Calculated properties

compound; symmetry; case; theory; result
Pt₄Rh₂Ta; C2/m, no. 12; -; DFT (r2SCAN); calculated Eg (with SOC) 0.00 eV
Ti₁₆PtPb₇O₄₀; Amm2, no. 38; -; r2SCANh; "calculated Eg (with SOC) 2.84 eV; theoretical density 5.68 g/cm3"
AuNi₂Mo; P4/mmm, no. 123; -; DFT (r2SCAN); calculated Eg (with SOC) 0.00 eV
In₄LaBa₄KO₁₂; Cmmm, no. 65; -; hybrid DFT (HSE06); "calculated Eg (with SOC) 2.25 eV; theoretical density 6.27 g/cm3; energy relative to competing phases 45 meV/atom"
Nb₃PaK₄O₁₂; Im-3m, no. 229; -; hybrid DFT (HSE06); calculated Eg (with SOC) 3.39 eV
InTlBa₂; Amm2, no. 38; -; DFT (r2SCAN); calculated Eg (with SOC) 0.00 eV
PbBaI; R-3m, no. 166; -; hybrid DFT (HSE06); calculated Eg (with SOC) 0.21 eV
Hf2S; P63/mmc; -; DFT (r2SCAN); calculated Eg (with SOC) 0.00 eV
SnAuLaCa; F-43m, no. 216; -; hybrid DFT (HSE06); calculated Eg (with SOC) 0.00 eV
ZnGe₀.₅Si₀.₅As₂; I-42d, no. 122; chemically disordered alloy; hybrid DFT (HSE06); calculated Eg (with SOC) 1.43 eV
AlCuCoTa; F-43m, no. 216; -; DFT (r2SCAN); calculated Eg (with SOC) 0.05 eV
Ge₀.₈₇₅Zn₀.₁₂₅Se; Pnma, no. 62; chemically disordered alloy; hybrid DFT (HSE06); "calculated Eg (with SOC) 1.66 eV; calculated Eg^dir 1.73 eV"
Zn₆AuRh₅; Immm, no. 71; -; DFT (r2SCAN); calculated Eg (with SOC) 0.00 eV
CoTa₂P; Amm2, no. 38; -; DFT (r2SCAN); calculated Eg (with SOC) 0.00 eV
AlAuNiZr; P6₃mc, no. 186; -; DFT (r2SCAN); calculated Eg (with SOC) 0.00 eV
Sn₃Ag₂Ca₂; Cmcm, no. 63; -; DFT (r2SCAN); calculated Eg (with SOC) 0.00 eV